Calculated properties

Within PET-OMat-S (machine-learned potential), monoclinic InCu5 (C2/m) is found to have a cell volume (Z = 2) of 161.6 Å³ and a volume per atom of 13.47 Å³.